DFT results

When niobium phosphide in P-6m2, no. 187 is calculated with PET-OMat-S (machine-learned potential), the cell volume V (2 atoms) is 32.43 Å³. We ran r2SCAN on Sr2EuMgSi2O8 in P2/c, no. 13 and found that its cell volume V (56 atoms) is 714.6 Å³. When B2 ScAg in Pm-3m, no. 221 is calculated with SevenNet-l3i5 (machine-learned potential), the cell volume V (Z = 1) is 40.77 Å³. When SnGeSi5C in I-4 is calculated with PBE0, the cell volume V (Z = 2) is 295.4 Å³. When Sb4GaNAs4 in I-4 is calculated with AM05, the cell volume V is 471.1 Å³ and the number of atoms in the cell is 20. We ran PET-OMAD-S (machine-learned potential) on Tl5Ga3 in C2/m, no. 12 (remark: doubtful: it relaxed to a cell whose proportions differ from the given one's by over 8%) and found that its cell volume V is 401.9 Å³ and its number of atoms in the cell is 16. We ran PBEsol on rock-salt ScSe in Fm-3m and found that its cell volume V is 156.8 Å³ and its number of atoms in the cell is 8. We ran PET-OMAD-S+D3(BJ) (machine-learned potential) on In3GaAl2Sb6 in P-4m2, no. 115 and found that its cell volume V (12 atoms) is 366.1 Å³.